HSE06 predicts that the F_i defect in a-Hf0.3333O0.6667 (remark: this method failed its lab check; a learned potential made the glass) has a std. dev. of the 0/-1 charge transition level (above VBM, over sites) of 0.13 eV.